## orthorhombic InLiMg$_{2}$Se$_{4}$ in Pmn2$_{1}$, no. 31, Li$_{Mg}$ center
r2SCAN+rVV10 with HSE06 band edges results
0–0 transition energy for electron capture starting from charge state 0: 2.28 eV
Franck–Condon shift for electron capture at charge 0: 0.55 eV
avg. phonon energy (e⁻ capture at q = 0): 28 meV
lower limit on the Huang–Rhys factor for electron capture by a center of charge 0: 19.4
classical barrier for nonradiative electron capture in the 0 charge state: 1.37 eV
peak emission energy E$_{em}$ for electron capture at charge 0 (if radiative): 1.73 eV

## monoclinic AlBiCa$_{2}$Mn$_{5}$O$_{16}$Pb in Pm, no. 6
r2SCAN+U+rVV10 results
theoretical density: 5.62 g/cm3
E$_{compound}$ − E$_{competing}$ phases: 20 meV/atom

## triclinic BiCoO$_{6}$Y in P-1, no. 2
r2SCAN+U+rVV10 results
max. atomic moment: 0.55 μB
net magnetization: 0.00 T

## orthorhombic AuScSrTe$_{3}$ in Cmcm, no. 63
r2SCAN+SOC results
magnitude of the valence-band spin splitting: 0.00 meV
valence-band spin-splitting strength α$_{v}$: 0.00 eV Å
magnitude of the conduction-band spin splitting: 0.00 meV
spin-splitting coefficient α$_{CB}$: 0.00 eV Å

## Tm2OS2 in P21/c, at 600 K
r2SCAN meta-GGA results
lattice thermal conductivity (k$_{L}$): 2.0 W/(m·K)
isotopically pure lattice thermal conductivity: 2.0 W/(m·K)
lattice contribution to the thermal conductivity with 100 nm grains: 1.6 W/(m·K)
lattice thermal diffusivity (D$_{lat}$): 0.91 mm²/s
volumetric heat capacity at constant volume: 2.18 MJ/(m³ K)
heat-capacity-weighted anharmonic phonon linewidth as a percentage of frequency: 3.5

## monoclinic BeGeO$_{4}$Sr in Cc, no. 9
r2SCAN meta-GGA results
theoretical density: 4.36 g/cm3
E$_{compound}$ − E$_{competing}$ phases: 15 meV/atom
cohesive energy (E$_{coh}$): 5.59 eV per atom

## trigonal Br$_{6}$CsMnY in P312, no. 149
r2SCAN+U+rVV10 results
ab-plane hole mass: 6.4 m₀
hole effective mass along [001]: 12 m₀

## trigonal AsGa$_{4}$Sb$_{3}$ in P3m1, no. 156
GGA-PBEsol results
cell volume per atom: 27 Å3/atom

## tetragonal Br$_{4}$F$_{2}$K$_{2}$V in I4/mmm, no. 139
r2SCAN+U+rVV10 results
ab-plane hole mass: 0.76 m₀
hole effective mass along [001]: 8.9 m₀

## trigonal CdCsLiS$_{2}$ in P3m1, no. 156
WC results
electron effective mass m*: 0.21 m₀

## triclinic C$_{9}$H$_{8}$BrNO$_{2}$ in P-1, no. 2
r2SCAN+rVV10 results
splitting of the top two valence bands: 0.27 eV

## tetragonal HfP$_{4}$S$_{12}$ in I4$_{1}$/a, no. 88
r2SCAN meta-GGA results
Fröhlich α (electrons): 2.06
polaronic binding energy of a conduction electron: 80 meV
electron-polaron mass m$_{pol}$: 3.8 m₀
mean energy of the longitudinal polar phonons: 38 meV

## P-3m1 MgI2(0001) on R-3m KPrS2(0001)
r2SCAN+rVV10 with HSE06 band edges results
remark: 4f levels left out
valence-band offset (MgI$_{2}$ minus KPrS$_{2}$): -3.48 eV
conduction-band offset (MgI$_{2}$ minus KPrS$_{2}$): -2.42 eV

## La6SnAs2Te3 in C2/m
r2SCAN+rVV10 results
C11: 139 GPa
C12: 19.1 GPa
C13: 24.3 GPa
C22: 106 GPa
C23: 60.0 GPa
C33: 98.3 GPa

## Cs2(OH)Br in P21/m
HSE06 hybrid DFT results
calculated band gap: 5.0 eV

## monoclinic La$_{3}$Mg$_{2}$Ni$_{4}$ in C2/m, no. 12
r2SCAN meta-GGA results
hyperbolic window width: 0.00 eV
absorptive part ε$_{2}$ of the interband dielectric function averaged from 800 to 2500 nm: 44

## tetragonal BrCl$_{5}$Rb$_{2}$Ru in I4mm, no. 107, (100) facet, 3.5 Å film
GGA-PBEsol results
N(E) within ~0.2 eV of E$_{F}$: 0.837 states/eV per atom
spin polarization around the Fermi energy: -100 %
largest single-site spin moment (m$_{max}$): 1.320 μB

## monoclinic CoTe$_{5}$Y$_{6}$ in C2/m, no. 12
r2SCAN+rVV10 results
Y 4d orbital occupancy per atom: 2.1
occupied Y 4d band center relative to the Fermi level: -2.64 eV
Co 3d orbital occupancy per atom: 7.8
occupied Co 3d band center relative to the Fermi level: -1.84 eV
Te 5s orbital occupancy per atom: 1.7
occupied Te 5s band center relative to the Fermi level: -12.28 eV

## rhombohedral Cl$_{18}$K$_{2}$MnNb$_{6}$ in R-3, no. 148
r2SCAN+U and HSE06 results
largest ω$_{LO}$ among the polar modes: 350 1/cm

## monoclinic Cl$_{7}$Cu$_{10}$O$_{16}$Pb$_{2}$Se$_{4}$ in Cm, no. 8
r2SCAN+U+rVV10 results
Pb 6s orbital occupancy per atom: 1.9
occupied Pb 6s band center relative to the valence band maximum: -6.00 eV
Pb 6p orbital occupancy per atom: 0.9
occupied Pb 6p band center relative to the valence band maximum: -3.34 eV
Cu 3d orbital occupancy per atom: 9.3
occupied Cu 3d band center relative to the valence band maximum: -3.40 eV

## CsLiPaTe3 in P21/m
r2SCAN+rVV10 results
band gap pressure coefficient: -34.5 meV/GPa
calculated volumetric deformation potential of the energy gap: 0.67 eV
calculated direct-gap volume deformation potential a$_{V}$: 0.62 eV
logarithmic derivative of the magnetic moment with respect to volume: 0.14
bulk modulus: 19.4 GPa

## orthorhombic IrMnNi$_{14}$ in Amm2, no. 38
r2SCAN meta-GGA results
on-site magnetic moment m_Mn: 3.45 μB
on-site magnetic moment m_Ir: 0.48 μB

## monoclinic Dy$_{3}$S$_{7}$Sc$_{2}$ in C2/m, no. 12
r2SCAN meta-GGA results
G: 46.7 GPa
elastic modulus: 119 GPa
Poisson coefficient: 0.27
theoretical density: 5.25 g/cm3
bulk modulus: 87.7 GPa
universal anisotropy: 0.27

## C49-Si$_{2}$Ti, (111) facet
r2SCAN meta-GGA results
surface formation energy: 1.7 J/m^2

## Ni2ZrSn in Fm-3m
r2SCAN meta-GGA results
N(E$_{F}$): 0.51 per eV per atom

## rhombohedral Ba$_{2}$La$_{2}$O$_{12}$W$_{2}$Zn in R-3, no. 148
r2SCAN meta-GGA results
percent a-axis strain at 1% volumetric strain: 0.26
percentage change in lattice constant c for a volume change of 1%: 0.48

## monoclinic Se$_{4}$Sn$_{3}$Sr in Pm, no. 6
r2SCAN meta-GGA results
cell volume per atom: 29 Å3/atom

## hexagonal Rb$_{2}$Se$_{2}$ in P-62m, no. 189, Sb$_{Se}$ center, site 4h at 1/3 2/3 0.2
r2SCAN+rVV10 with HSE06 band edges results
no. of unpaired e⁻ (charge +1): 2
no. of unpaired e⁻ (charge 0): 1

## trigonal Al$_{3}$PSb$_{2}$ in P3m1, no. 156
GGA-PBEsol results
cell volume per atom: 26 Å3/atom

## BaPdZn2Ga in P4/mmm
r2SCAN meta-GGA results
absorptive part ε$_{2}$ of the interband dielectric function averaged from 800 to 2500 nm: 14

## trigonal Pb$_{3}$Si$_{2}$Sn$_{3}$ in P3m1, no. 156, -0.5% biaxial strain in the (0001) plane
r2SCAN meta-GGA results
N(E) within ~0.2 eV of E$_{F}$: 0.204 states/eV per atom
E$_{strain}$: 0.380 meV/atom
average of the two in-plane principal stresses (tension taken as positive): -0.382 GPa

## orthorhombic Ca$_{2}$NiSi$_{3}$ in Fmmm, no. 69
r2SCAN meta-GGA results
Ca 3d projected DOS at the Fermi level (states/eV per Ca atom): 0.26
Ni 3d projected DOS at the Fermi level (states/eV per Ni atom): 0.48
Si 3p projected DOS at the Fermi level (states/eV per Si atom): 0.33